Calculated properties

Formula & Symmetry & Theory & Remark & Result \\
\hline
monoclinic Y$_4$GeSbTe$_2$ & P2/m & r²SCAN+rVV10 & - & cell volume 227.2 Å³; number of formula units Z 1 \\
rhombohedral ruthenium vanadium oxide (RuVO$_3$) & R3c & SevenNet-0 (machine-learned potential) & not the ground state; doubtful: it relaxed to a cell whose proportions differ from the given one's by over 8% & volume of the conventional unit cell (hexagonal axes, 30 atoms) 320.7 Å³ \\
trigonal NiFe$_2$I$_6$Br$_2$ & P-3 & r²SCAN+U+rVV10 & - & cell volume (Z = 1) 409.1 Å³; volume per atom 37.19 Å³ \\
KZn7Pd7NbF48 & P1 & r²SCAN0 & - & volume of the conventional unit cell (64 atoms) 802.6 Å³ \\
triclinic C$_{20}$H$_{28}$S$_4$ & P-1 & rVV10 & doubtful: the cell isn't fully relaxed & volume of the unit cell (Z = 1) 479.1 Å³ \\
IrBiP & P21/c & r2SCAN meta-GGA & - & unit cell volume (12 atoms) 238.7 Å³; volume per atom 19.89 Å³ \\
orthorhombic W$_4$Si$_3$Ge$_5$ & Imm2 & r²SCAN+SOC & - & unit-cell volume 346.5 Å³; number of formula units Z 2; volume per atom 14.44 Å³ \\
InMnVBr6 & P312 & DFT-LDA & - & unit cell volume (Z = 1) 240.4 Å³; volume per atom 26.71 Å³ \\
tetragonal hafnium niobium germanide (Hf$_2$NbGe$_2$) & P4/mbm & TPSS & - & conventional cell volume 179.6 Å³; number of atoms in the cell 10 \\
tetragonal manganese palladium nitride (MnPdN$_2$) & I-42d & PET-MAD-S 1.6 (machine-learned potential) & - & unit cell volume 178.4 Å³; number of formula units Z 4 \\
rhombohedral InGa$_3$Te$_8$Cl$_{12}$ & R32 & r²SCAN+rVV10 & - & unit cell volume (hexagonal axes, 72 atoms) 2310 Å³ \\
orthorhombic intermetallic V$_2$Mn$_3$Ga & Cmmm & r2SCAN meta-GGA & - & unit-cell volume (Z = 2) 165.0 Å³ \\
tetragonal ordered Sc$_{0.5}$Ga$_{0.5}$N & P4/mmm & GGA-PBE & - & volume of the conventional unit cell (4 atoms) 43.13 Å³ \\
orthorhombic PbGeS$_2$ & Pmc2$_1$ & r²SCAN+rVV10 & - & cell volume V 185.0 Å³; number of atoms in the cell 8 \\
cubic intermetallic RuZnGaAl & F-43m & HSE06 hybrid DFT & - & unit cell volume (16 atoms) 222.9 Å³ \\
monoclinic intermetallic NiAl$_2$ & C2/m & GGA-PBEsol & - & volume of the conventional unit cell (Z = 4) 158.5 Å³; volume per atom 13.21 Å³ \\